First-principles data

Formula  Symmetry  Theory  Result
TaTiVSi6  Fmm2  vdW-DF  cell volume V (36 atoms) 527.2 Å³
ordered Mg<sub>0.2</sub>Cd<sub>0.2</sub>Zn<sub>0.6</sub>Se  Imm2  PET-MAD-S 1.6 (machine-learned potential)  cell volume V 491.5 Å³; number of atoms in the cell 20; volume per atom 24.57 Å³
hafnium titanium boride HfTiB<sub>2</sub>  Pmc2<sub>1</sub>  revPBE  cell volume V 96.58 Å³; number of formula units Z 2
intermetallic PdHgIn<sub>4</sub>  P4/mmm  DFT-r2SCAN  cell volume V (Z = 1) 145.8 Å³
Ga<sub>2</sub>B<sub>2</sub>N<sub>3</sub>As  Pmm2  DFT-PBE  cell volume V 99.89 Å³; number of formula units Z 1
ordered Rb<sub>0.375</sub>K<sub>0.5</sub>Li<sub>0.125</sub>Cl  C2/m  r²SCAN+rVV10  cell volume V 984.0 Å³; number of atoms in the cell 32
Zr2SiGeO8  I-4m2  SevenNet-0 (machine-learned potential)  cell volume V 282.6 Å³; number of formula units Z 2
C<sub>52</sub>H<sub>62</sub>Si<sub>2</sub>  P-1  MACE-MPA-0+D3(BJ) (machine-learned potential)  cell volume V (Z = 1) 1136 Å³